DFT results

With the learned potential PET-MAD, at its own relaxed structure and not DFT's, we obtain for K5BeO3I [#46] a formation energy calculated with a machine-learned force field (MLFF) of -1.704 eV atom⁻¹ and an energy relative to competing phases (MLIP) of 62 meV atom⁻¹.